Simulation summary

r2SCAN predicts that orthorhombic CaYGa6 (space group Pmm2, no. 25) has an interband imaginary permittivity ε″ at 3 eV of 17 and an interband imaginary permittivity ε″ at 5 eV of 6.1.

r2SCAN gives tetragonal MgInAlSe4 (space group I-4, no. 82) ((110) biaxial strain, ε = +0.5%) a min. optical phonon freq. at Γ (imag. as negative) of 70.63 cm^-1, an average high-frequency dielectric constant of 5.308 and an orientationally averaged refractive index in the long-wavelength limit of 2.304.

HSE06 + SOC gives hole-type charge carriers in trigonal PbBi4Te7 (space group P-3m1, no. 164) a S (600 K, doping 1e+19 cm⁻³) of 103 uV/K and a S (600 K, doping 1e+20 cm⁻³) of 163 uV/K.

r2SCAN predicts that orthorhombic ordered MgIn2.5Ga0.5 (space group Cmcm, no. 63) has a 5s-projected electron count per In site in the occupied bands of 1.3, an occupied In 5s band center relative to the Fermi level of -4.84 eV, a 5p-projected electron count per In site in the occupied bands of 2.0, an occupied In 5p band center relative to the Fermi level of -3.42 eV, a 4s-projected electron count per Ga site in the occupied bands of 1.4 and an occupied Ga 4s band center relative to the Fermi level of -6.18 eV.